DFT results

crystal & symmetry & theory & plasma frequency [eV] & rms Fermi velocity [×10⁵ m/s] & resistivity times mean free path [×10⁻¹⁶ Ω m²] & lowest plasma frequency [eV] & highest plasma frequency [eV] & resistivity times mean free path along best axis [×10⁻¹⁶ Ω m²] \\
\hline
lanthanum nickel tin germanide LaNi₂SnGe & P4/nmm & r²SCAN & 4.18 & 4.46 & 13.2 & 3.29 & 4.56 & 11.1 \\